Computed values

Q: What does r2SCAN give for rhombohedral Ti2TaNbC4 (titanium tantalum niobium carbide) in R-3m?
A: The formation energy is -0.87 eV per atom.

Q: What does r2SCAN give for rhombohedral NaLi3MnH6 (sodium lithium manganese hydride) in R-3m?
A: The formation energy is -0.30 eV per atom.

Q: What does r2SCAN+U+rVV10 give for O'3-sodium nickel oxide?
A: The formation energy is -1.35 eV per atom.

Task: estimate the r2SCAN result for Ba2Mg14Pt8Cu21 in R-3m.
Answer: formation energy -0.34 eV per atom